Computed values

Crystal & Symmetry & Functional & Result \\
\hline
alpha-tungsten monoboride & #141 & revPBE & conventional cell volume 169.3 Å³; number of atoms in the cell 16; volume per atom 10.58 Å³ \\
InSbS & C2/m & r2SCAN+rVV10 & unit-cell volume 353.6 Å³; number of atoms in the cell 12 \\
HfSe2 & R-3m & rev-vdW-DF2 & volume of the conventional unit cell (hexagonal axes) 230.8 Å³; number of atoms in the cell 9; volume per atom 25.64 Å³ \\
tetragonal Mg4SrGe3 & #123 & PET-OMAD-S (machine-learned potential) & volume of the unit cell 178.6 Å³; number of atoms in the cell 8; volume per atom 22.33 Å³ \\